Simulation summary

ZrS2 (space group I4/m) by r²SCAN+rVV10 shifted to the HSE06 gap => calculated absorption onset energy minus bandgap 0.12 eV, direct absorption onset at α = 10 μm⁻¹ 2.52 eV, absorption coefficient at 589 nm from direct transitions 1.2 per μm, ideal solar cell efficiency for a 0.5 μm thick absorber with direct absorption only 19.2 %
orthorhombic Bi2Rh2NbY (space group Pmn2_1) by r²SCAN shifted to the HSE06 gap => calculated absorption onset energy minus bandgap 0.47 eV, direct absorption onset at α = 10 μm⁻¹ 1.71 eV, absorption coefficient at 589 nm from direct transitions 38 per μm, ideal solar cell efficiency for a 0.5 μm thick absorber with direct absorption only 20.5 %
Pb2CoPuO8 (space group P2/m) by r²SCAN shifted to the HSE06 gap => calculated absorption onset energy minus bandgap 0.32 eV, direct absorption onset at α = 10 μm⁻¹ 3.16 eV, absorption coefficient at 589 nm from direct transitions 0.00 per μm, ideal solar cell efficiency for a 0.5 μm thick absorber with direct absorption only 8.2 %
rhombohedral Ag3TeS3Cl (space group R3m) by r²SCAN+rVV10 shifted to the HSE06 gap => calculated absorption onset energy minus bandgap 0.25 eV, direct absorption onset at α = 10 μm⁻¹ 2.75 eV, absorption coefficient at 589 nm from direct transitions 0.00 per μm, ideal solar cell efficiency for a 0.5 μm thick absorber with direct absorption only 11.3 %
LaBi2O4I (space group P4/mmm) by r²SCAN shifted to the HSE06 gap with spin–orbit coupling => calculated absorption onset energy minus bandgap 0.26 eV, direct absorption onset at α = 10 μm⁻¹ 2.93 eV, absorption coefficient at 589 nm from direct transitions 2.8 per μm, ideal solar cell efficiency for a 0.5 μm thick absorber with direct absorption only 20.9 %
monoclinic PuSc2Tl3S6 (space group C2/m) by r²SCAN shifted to the HSE06 gap => calculated absorption onset energy minus bandgap 0.57 eV, direct absorption onset at α = 10 μm⁻¹ 2.74 eV, absorption coefficient at 589 nm from direct transitions 0.18 per μm, ideal solar cell efficiency for a 0.5 μm thick absorber with direct absorption only 14.7 %
hexagonal MgRb6O4 (space group P6_3mc) by r²SCAN shifted to the HSE06 gap => calculated absorption onset energy minus bandgap 0.39 eV, direct absorption onset at α = 10 μm⁻¹ 3.48 eV, absorption coefficient at 589 nm from direct transitions 0.00 per μm, ideal solar cell efficiency for a 0.5 μm thick absorber with direct absorption only 4.0 %
tetragonal Sn2ZnCdAs4 (space group I-4) by r²SCAN+rVV10 shifted to the HSE06 gap => calculated absorption onset energy minus bandgap 0.06 eV, direct absorption onset at α = 10 μm⁻¹ 1.80 eV, absorption coefficient at 589 nm from direct transitions 23 per μm, ideal solar cell efficiency for a 0.5 μm thick absorber with direct absorption only 14.3 %
monoclinic SnCrNaSe4 (space group Pm) by r²SCAN+rVV10 shifted to the HSE06 gap => calculated absorption onset energy minus bandgap 0.67 eV, direct absorption onset at α = 10 μm⁻¹ 2.36 eV, absorption coefficient at 589 nm from direct transitions 6.1 per μm, ideal solar cell efficiency for a 0.5 μm thick absorber with direct absorption only 15.3 %
ScNbPt2Sn2 (space group Pmn21) by r²SCAN shifted to the HSE06 gap => calculated absorption onset energy minus bandgap 0.68 eV, direct absorption onset at α = 10 μm⁻¹ 1.81 eV, absorption coefficient at 589 nm from direct transitions 37 per μm, ideal solar cell efficiency for a 0.5 μm thick absorber with direct absorption only 15.8 %
Na3LaY2Te6 (space group C2/m) by r²SCAN shifted to the HSE06 gap with spin–orbit coupling => calculated absorption onset energy minus bandgap 0.95 eV, direct absorption onset at α = 10 μm⁻¹ 2.73 eV, absorption coefficient at 589 nm from direct transitions 0.00 per μm, ideal solar cell efficiency for a 0.5 μm thick absorber with direct absorption only 6.7 %
TiRhSn (space group Cm) by r²SCAN shifted to the HSE06 gap => calculated absorption onset energy minus bandgap 0.39 eV, direct absorption onset at α = 10 μm⁻¹ 1.28 eV, absorption coefficient at 589 nm from direct transitions 57 per μm, ideal solar cell efficiency for a 0.5 μm thick absorber with direct absorption only 17.9 %